Computed values

Nb2V2Cr6CoNi in P2/m by DFT-r2SCAN => unit-cell volume 152.7 Å³, number of atoms in the cell 12, volume per atom 12.73 Å³
ilmenite-type Mn$_{2}$FeSbO$_{6}$ in R$\bar{3}$ by r2SCAN+U => unit-cell volume (hexagonal axes) 334.8 Å³, number of atoms in the cell 30